Co3Pd2V (space group P-62m), double counting: fixed, bands: pbesol, kelvin: 600 | PBEsol+DMFT at 600 K with a fixed double counting, paramagnetic | DMFT-calculated electronic gap of the paramagnet: 0.0 eV | m*/m_DFT from DMFT: 2.19 | electronic specific heat coefficient γ per formula unit from dynamical mean-field theory: 47.2 mJ/(mol K²) | largest screened local moment along one axis from paramagnetic DMFT: 0.77 μ_B | largest unscreened (instantaneous) local moment along one axis within DMFT: 1.97 μ_B
C13H12ClNO2 (space group P-1) | r2SCAN+rVV10 | B/G ratio: 2.03 | P-wave velocity V_P: 3.53 km/s | transverse sound velocity: 1.92 km/s | mean sound velocity v_m: 2.15 km/s | Debye temperature (Θ_D): 302 K | κ_ph,min: 0.92 W/(m·K)
Hf7O16Sr2 (space group R-3) | r2SCAN meta-GGA | highest polar LO phonon frequency: 729 cm^-1
Al2Ba2O5 (space group Immm) | evGW0@r2SCAN | theoretical minimum direct band gap: 4.806 eV
Ba3Cu2Sb4 (space group C2/m) | HSE06 hybrid DFT | theoretical electronic band gap: 0.00 eV
Al2BiSb (space group P-4m2), (112) facet | r2SCAN+rVV10 | surface ionization potential (IP): 4.78 eV
Cu7LaO12 (space group Im-3) | r2SCAN and PBEsol+U | ε(0): 51.2
ZnMn2F6 (space group Pnnm) | r2SCAN+U | average spin moment per Mn atom including induced moments: 5 μ_B
BNi2Pd (space group Cmcm) | r2SCAN meta-GGA | bulk elastic modulus: 227 GPa
AlFe3Ti2 (space group P63/mmc) | r2SCAN meta-GGA | spectral width of the indefinite-permittivity range: 0.00 eV | mean interband ε″ (800–2500 nm): 44
PZr2 (space group Pnma) | r2SCAN meta-GGA | stiffness coefficient c11: 215 GPa | stiffness coefficient c12: 120 GPa | stiffness coefficient c13: 45.6 GPa | stiffness coefficient c22: 217 GPa | stiffness coefficient c23: 129 GPa | stiffness coefficient c33: 184 GPa
LaSiAsPH (space group Pca21), temperature: 300 | Boltzmann equation in r2SCAN | orientation-averaged phonon thermal conductivity at 300 K from r²SCAN Boltzmann transport calculations: 7.21 W/(m·K) | r2SCAN phonon thermal conductivity κ_ph in the direction of poorest heat conduction at 300 K: 4.38 W/(m·K) | κ_L,max/κ_L,min (r2SCAN, 300 K): 2.3 | average frequency-normalised phonon broadening at 300 K at the r2SCAN level: 1.2 % | off-diagonal fraction κ_OD/κ_L at 300 K (BTE, r2SCAN): 1.72 %
BLi6O8P3 (space group Imm2) | HSE06 hybrid DFT | theoretical minimum direct energy gap: 1.25 eV
CuS2Y (space group Pnma), (101) facet, top layer S, then Cu | r2SCAN meta-GGA | surface energy per unit area: 0.55 J/m^2
Ba3Hf2O7 (space group I4/mmm) | r2SCAN meta-GGA | shear modulus μ: 74.5 GPa | Young's modulus: 189 GPa | Poisson's ratio ν: 0.27 | ρ_calc: 7.70 g/cm3 | bulk modulus: 134 GPa | A_U: 0.30
Y2SnTe4 (space group C2/m), holes | r2SCAN + SOC (remark: The undoped crystal's own electrons and holes change the coefficient by 10 μV/K or more up to 10¹⁸ per cm³ at 600 K and up to 10¹⁹ at 900 K, and the second set's often at heavier doping and lower temperature too. Those values, of which some even have their sign reversed, hang on the gap, and on giving electrons and holes the same relaxation time. r2SCAN usually makes a gap too narrow. HSE06 gives these bands a gap of 0.77 eV) | maximum S²σ/τ at 300 K: 4.0 ×10¹⁰ W/(m K² s) | maximum S²σ/τ at 600 K: 14 ×10¹⁰ W/(m K² s) | maximum S²σ/τ at 900 K: 25 ×10¹⁰ W/(m K² s)
Pt9ZnZr2 (space group P4/mmm) | r2SCAN meta-GGA | Fermi-level density of states: 0.55 per eV per atom
C6H4CsNO3 (space group P21/c), V_C defect, site 4e at 0.49 0.0 0.66, in equilibrium with the phases into which the crystal would decompose | r2SCAN+rVV10 with HSE06 band edges (remark: further charges may be stable) | formation energy in the +1 charge state with the Fermi level at the valence band maximum: -0.50 eV | formation energy in the 0 charge state with the Fermi level at the valence band maximum: 0.46 eV
C6H8Ag2N4O6S (space group P-1) | r2SCAN+rVV10 | effective mass of electrons in the layer plane: 2.5 m_0 | electron density-of-states effective mass: 7.6 m_0 | effective DOS N_c (T = 300 K): 5.2e+20 per cm³ | energy separation to the next conduction band: 0.04 eV | hole effective mass: 8.7 m_0 | effective hole mass in the layer plane: 5.8 m_0
Ag2Ba3Sb4 (space group C2/m) | DFT (PBEsol) | bulk elastic modulus: 40 GPa
AgCrGeSe3 (space group Cmcm) | r2SCAN meta-GGA | energy separation to the next valence band of the same spin: 0.12 eV
chalcopyrite GaLiTe2 (space group I-42d) | PBEsol, with the gap widened to HSE06's | electronic dielectric constant with a scissor shift to the HSE06 band gap: 6.6 | static dielectric constant with the band gap corrected to the HSE06 value: 9.2
Ru4Ti3Zn (space group P4/mmm) | r2SCAN meta-GGA | absorption cross section per unit volume of a small sphere in water from 400 to 700 nm: 6.9 μm²/μm³ | absorption cross section per unit volume of a small sphere in water from 700 to 1350 nm: 4.5 μm²/μm³
B6Hf2Si (space group P6/mmm) | TM | electronic DOS in a window of about ±0.2 eV centered on the Fermi energy: 0.202 states/eV per atom